| Formula | Space group | Functional | Result |
|---|---|---|---|
| Rb2(N3)I | P4/mbm | HSE06 | theoretical band gap E_g 5.32 eV |
| Mg₂GeSiN₄ | Pmn2₁ | r²SCAN | phonon cutoff frequency 959 cm-1; frequency of the uppermost LO branch as q → 0 959 cm-1; average phonon frequency ⟨ω⟩ 488 cm-1; Debye characteristic temperature from the first moment of the phonon spectrum 936 K; largest frequency gap in the phonon band structure 0 cm-1; zero-point vibrational energy 90.7 meV per atom |
| Mg₇CdGa₁₆Te₁₆Se₁₆ | C2 | HSEsol | bandgap calculated with spin–orbit coupling (SOC) 2.11 eV; crystal density 4.95 g/cm^3; ΔE vs. competing phases 31 meV per atom |
| Mg₆Ni₂Sn | Immm | r²SCAN | free-carrier plasma energy without interband screening 3.83 eV; unscreened plasma energy (minimum over polarisation directions) 3.56 eV; lowest plasmon energy 12.09 eV; −ε_1/ε_2 at 633 nm 0.40; solar absorptivity of the opaque material 32 %; visible light transmittance of a 10 nm film 20 % |